Calculated properties

Li4EuYbO4 (P-3m1) by r2SCAN -> unit cell volume (Z = 1) 109.8 Å³
C3Si7 (#119) by r2SCAN -> unit-cell volume 294.0 Å³, number of formula units Z 2
scandium bismuth selenide (Sc2BiSe) (#166) by PET-MAD-S 1.6 (machine-learned potential) -> volume of the conventional unit cell (hexagonal axes) 281.6 Å³, number of atoms in the cell 12
Nb6V4CrFe (C2/m) by PBEsol -> volume of the conventional unit cell 355.3 Å³, number of atoms in the cell 24
intermetallic La2Pt (#62) by r2SCAN -> unit cell volume (12 atoms) 369.6 Å³
intermetallic Na4MgCd (#97) by WC -> conventional cell volume 368.0 Å³, number of formula units Z 2
cadmium indium gallium oxide (CdInGaO4) (#160) by PBEsol -> unit cell volume (hexagonal axes, Z = 3) 267.2 Å³
Sr2TiRuO6 (I4/m) by r2SCAN -> conventional cell volume (20 atoms) 239.9 Å³
C28H30O2S2 (#2) by r2SCAN+D3(BJ) -> unit-cell volume (62 atoms) 574.8 Å³
BaHfO6SrZr (#82) by PBE -> volume of the conventional unit cell 289.8 Å³, number of formula units Z 2
sodium lithium gallium telluride (NaLiGa2Te4) (#5) by r2SCAN+rVV10 -> cell volume 1012 Å³, number of formula units Z 4, volume per atom 31.61 Å³
hafnium zirconium selenide (HfZr3Se8) (#166) by SevenNet-l3i5+D3(BJ) (machine-learned potential) -> conventional cell volume (hexagonal axes) 902.3 Å³, number of formula units Z 3
intermetallic Co3AgAl4 (#123) by HSE06 -> unit cell volume 99.75 Å³, number of atoms in the cell 8, volume per atom 12.47 Å³
bismuth selenide (Bi10Se3) (#166) by r2SCAN+rVV10 -> unit cell volume (hexagonal axes) 1285 Å³, number of formula units Z 3
AlCuOTe (#129) by BEEF-vdW -> unit cell volume (Z = 2) 129.3 Å³
hafnium zirconium tin oxide (HfZr2SnO8) (#111) by PBE -> volume of the conventional unit cell 136.8 Å³, number of formula units Z 1
BaSb (P-62m) by SCAN+rVV10 -> unit cell volume 515.0 Å³, number of formula units Z 6
CTe2 (#136) by PBEsol+D3(BJ) -> volume of the unit cell (Z = 2) 168.1 Å³
intermetallic NiAl2 (#225) by r2SCAN -> volume of the conventional unit cell (Z = 4) 179.6 Å³, volume per atom 14.97 Å³
C2Hf3N (#139) by LDA -> unit-cell volume (Z = 2) 139.1 Å³
MgCoSnF6 (P312) by r2SCAN+U -> volume of the unit cell (Z = 1) 124.7 Å³
cesium potassium magnesium selenide (CsKMgSe2) (#115) by PET-OMat-S+D3(BJ) (machine-learned potential) -> unit cell volume (5 atoms) 167.4 Å³
lanthanum scandium selenide (LaScSe3) (#63) by r2SCAN+D4 -> cell volume V 501.2 Å³, number of formula units Z 4, volume per atom 25.06 Å³
Nb2S3Se (#156) by GFN1-xTB (tight binding) (remark: doubtful: it relaxed to a cell whose proportions differ from the given one's by over 8%) -> cell volume V 99.04 Å³, number of formula units Z 1
gadolinium indium oxide (Gd3In5O12) (#164) by r2SCAN -> unit cell volume (Z = 1) 287.0 Å³
C3N3S2Zr8 (#164) by r2SCAN -> unit cell volume 221.9 Å³, number of formula units Z 1
neodymium vanadium chromium oxide (Nd2VCrO6) (#123) by PBE -> cell volume (Z = 1) 115.2 Å³
magnesium tungsten silicide (MgW2Si2) (#127) by PET-OMat-S (machine-learned potential) -> unit cell volume 148.2 Å³, number of formula units Z 2, volume per atom 14.82 Å³
SbTe3Th4 (#221) by r2SCAN -> volume of the conventional unit cell 254.3 Å³, number of formula units Z 1, volume per atom 31.79 Å³
As2Ga3P (#156) by PET-OMat-S (machine-learned potential) -> volume of the conventional unit cell (12 atoms) 273.7 Å³, volume per atom 22.80 Å³
V3(PO4)4 (C2/c) by r2SCAN+U+rVV10 -> volume of the unit cell (92 atoms) 1261 Å³
HfSeTe (P2/m) by PBE+D3(BJ) -> cell volume 159.8 Å³, number of atoms in the cell 6